Computed values

Task: estimate the AM05 result for CsRb3Au2Bi2 (Pm) (remark: doubtful: it includes the strain energy of another functional's geometry).
Answer: formation energy per atom -0.36 eV per atom

Task: estimate the PBEsol result for B4PAsSb2 (R3m).
Answer: formation energy per atom 0.18 eV per atom

Task: estimate the PBEsol result for cubic Eu2Pt (Fm-3m).
Answer: formation energy per atom -0.76 eV per atom

Task: estimate the rev-vdW-DF2 result for cubic LaYInCd (F-43m).
Answer: formation energy per atom -0.45 eV per atom

Task: estimate the r²SCAN result for tetragonal Sc3Ru2Rh (P4/mmm).
Answer: formation energy per atom -0.76 eV per atom

Task: estimate the PBEsol result for Au2MnIn (Fm-3m).
Answer: formation energy per atom -0.04 eV per atom

Task: estimate the HSE06+D3 result for zircon-type dysprosium vanadate.
Answer: formation energy per atom -3.15 eV per atom

Q: What does r²SCAN+rVV10 give for monoclinic K3CePr2Se6 (C2/m)?
A: The formation energy per atom is -2.03 eV per atom.